Simulation summary

Crystal, Symmetry, Method, Remark, Result
MoTe4Br, P-1, PBE+D3(BJ), -, volume of the unit cell 346.1 Å³; number of formula units Z 2
hafnium titanate, P2/c, MACE-MPA-0 (machine-learned potential), -, unit cell volume (12 atoms) 135.7 Å³
HfGeTe4, Cmc21, r²SCAN+D4, -, unit cell volume (24 atoms) 722.4 Å³; volume per atom 30.10 Å³
vanadium oxydifluoride, Cc, r²SCAN, -, cell volume V 201.1 Å³; number of atoms in the cell 16
NaCl-type cesium fluoride, -, r²SCAN+rVV10, -, volume of the conventional unit cell 211.1 Å³; number of formula units Z 4
Zr3Pb4O10, I4/mmm, HSE, -, volume of the unit cell (34 atoms) 504.5 Å³; volume per atom 14.84 Å³
In4P2AsSb, P3m1, GGA-PBEsol, -, volume of the unit cell 226.0 Å³; number of formula units Z 1; volume per atom 28.25 Å³
Al2InAu2, I4/mmm, r²SCAN, -, volume of the conventional unit cell (10 atoms) 194.6 Å³
MgZnO2, P-4m2, GGA-PBEsol, -, unit cell volume (4 atoms) 47.27 Å³
scandium(III) selenide, R-3, r²SCAN-L, -, volume of the unit cell (hexagonal axes) 735.5 Å³; number of atoms in the cell 30
HfTiCo2Bi2, Pm, r²SCAN, -, cell volume V 448.1 Å³; number of formula units Z 4
B4PAs2Sb, R3m, MACE-MPA-0 (machine-learned potential), -, "volume of the unit cell (hexagonal axes, 24 atoms) 347.5 Å³"
Co6ZrHfSc4, I4/mmm, r²SCAN+rVV10, -, volume of the unit cell (24 atoms) 373.9 Å³
SnZrScC, P6_3mc, r²SCAN, -, cell volume V (Z = 2) 145.0 Å³
In2Sc2YN5, Imm2, MACE-MPA-0 (machine-learned potential), -, unit-cell volume (Z = 2) 255.4 Å³
δ-titanium nitride, -, GGA-PBEsol, -, unit-cell volume 74.33 Å³; number of atoms in the cell 8
ThSiTe, I4/mmm, r²SCAN+rVV10, -, conventional cell volume (12 atoms) 318.7 Å³
NbGaK8O8, C2/m, SevenNet-l3i5 (machine-learned potential), -, unit cell volume (Z = 2) 740.6 Å³
CaSm2NiO6, P21/c, r²SCAN, -, unit cell volume 244.2 Å³; number of formula units Z 2
IrTi, Pnma, SOGGA11, doubtful: it relaxed to a cell whose proportions differ from the given one's by over 8%, conventional cell volume 127.4 Å³; number of formula units Z 4
In3YLa2Se4S2, P-1, HSE, -, cell volume V 358.5 Å³; number of atoms in the cell 12
RuSrF6, P-1, r²SCAN, -, volume of the unit cell (Z = 1) 102.7 Å³
Cu2RhMg, P4/mmm, r²SCAN, -, cell volume V (4 atoms) 52.91 Å³
Ga4TeSe3, Cm, r²SCAN+D3(BJ), -, cell volume 836.8 Å³; number of atoms in the cell 32; volume per atom 26.15 Å³